[PBEsol] Ba2SrSeO6 [Fm-3m]: volume of the conventional unit cell = 578.0 Å³, number of formula units Z = 4
[r²SCAN] Sr-Au-In compound Sr2Au7In [P-4m2, no. 115]: unit cell volume = 230.5 Å³, number of formula units Z = 1